First-principles data

| compound | symmetry | functional | result |
|---|---|---|---|
| V2O5 | Pnma | DFT (r2SCAN) | unit cell volume 360.1 Å³; number of formula units Z 4; volume per atom 12.86 Å³ |
| Ta4FeP | P4/mcc | DFT (r2SCAN) | unit cell volume 187.5 Å³; number of formula units Z 2; volume per atom 15.62 Å³ |
| ZnSe | R3m | DFT (LDA) | unit cell volume (hexagonal axes) 519.9 Å³; number of atoms in the cell 24; volume per atom 21.66 Å³ |
| L21 Pd2HfAl | - | r2SCAN+D3 | unit cell volume 256.6 Å³; number of formula units Z 4 |
| TlCuRh2Se4 | R3m | r2SCAN+rVV10 | unit cell volume (hexagonal axes, 24 atoms) 491.0 Å³; volume per atom 20.46 Å³ |
| LaTiO2S | P4/mmm | DFT (PBEsol) | unit cell volume 73.84 Å³; number of atoms in the cell 5; volume per atom 14.77 Å³ |
| anti-CdI2-type Ta2C | - | PET-OMAD-S (machine-learned potential) | unit cell volume (3 atoms) 40.76 Å³; volume per atom 13.59 Å³ |
| KAgNpBr6 | P-31c | r2SCAN+rVV10 | unit cell volume (Z = 2) 623.2 Å³ |
| rock-salt ScN | Fm-3m | vdW-DF-cx | unit cell volume 89.96 Å³; number of formula units Z 4 |
| C17H10BrNO4 | P21 | r2SCAN+rVV10 | unit cell volume 710.8 Å³; number of atoms in the cell 66 |
| ordered Na0.875Li0.125O | C2/m | DFT (PBEsol) | unit cell volume (32 atoms) 380.4 Å³; volume per atom 11.89 Å³ |
| gamma TiAl | - | DFT (PBE) | unit cell volume 32.46 Å³; number of formula units Z 1 |
| Mg2BN2Br | P-6m2 | DFT (r2SCAN) | unit cell volume 85.98 Å³; number of formula units Z 1 |
| MnNiAl | P63/mmc | PET-OMat-S (machine-learned potential) | unit cell volume 75.12 Å³; number of formula units Z 2; volume per atom 12.52 Å³ |
| Ca3SnSe4 | R-3m | optB86b-vdW | unit cell volume (hexagonal axes, 24 atoms) 630.5 Å³; volume per atom 26.27 Å³ |
| Li10Ni4GeO11 | P-1 | r2SCAN+U | unit cell volume (Z = 2) 502.8 Å³ |
| BeCd4S4Se | R3m | DFT (PBEsol) | unit cell volume (hexagonal axes) 696.4 Å³; number of atoms in the cell 30 |
| CaZrSe3 | P21/m | DFT (r2SCAN) | unit cell volume 1616 Å³; number of atoms in the cell 60; volume per atom 26.94 Å³ |
| TiRuPdPt | Pmmm | MACE-MPA-0 (machine-learned potential) | unit cell volume 59.43 Å³; number of formula units Z 1; volume per atom 14.86 Å³ |
| Ba2Al3 | C2/c | DFT (r2SCAN) | unit cell volume 626.4 Å³; number of atoms in the cell 20; volume per atom 31.32 Å³ |
| Ti2VTe4 | P-1 | DFT (PBEsol) | unit cell volume (Z = 1) 158.5 Å³; volume per atom 22.64 Å³ |
| Rb2AgCuTe2 | P-6m2 | DFT (PBEsol) | unit cell volume (6 atoms) 192.8 Å³; volume per atom 32.14 Å³ |
| TaNbSe5 | C2/m | DFT (r2SCAN) | unit cell volume (Z = 4) 797.6 Å³ |
| hcp Pt | P63/mmc | PET-MAD-S 1.6 (machine-learned potential) | unit cell volume 31.06 Å³; number of atoms in the cell 2 |
| ordered NbS0.5Se1.5 | P-3m1 | GFN1-xTB (tight binding) | unit cell volume (12 atoms) 208.8 Å³ |
| SrMnO(BO3) | Pnma | r2SCAN+U | unit cell volume (Z = 4) 331.0 Å³ |
| Ag13Ga5 | Pm | DFT (r2SCAN) | unit cell volume 303.1 Å³; number of formula units Z 1; volume per atom 16.84 Å³ |
| zinc-blende GaBi | - | DFT (PBEsol) | unit cell volume (Z = 4) 253.7 Å³; volume per atom 31.71 Å³ |
| ordered GaP0.6As0.2Sb0.2 | R3m | GFN1-xTB (tight binding) | unit cell volume (hexagonal axes) 719.4 Å³; number of atoms in the cell 30 |
| Cr2Se3 | R-3c | DFT (PBEsol) | unit cell volume (hexagonal axes, Z = 6) 572.6 Å³; volume per atom 19.09 Å³ |
| SnGe7Si4 | P3m1 | GFN1-xTB (tight binding) | unit cell volume 289.5 Å³; number of formula units Z 1 |
| ScPt6Ga | P4/mmm | DFT (PBEsol) | unit cell volume (8 atoms) 120.7 Å³; volume per atom 15.08 Å³ |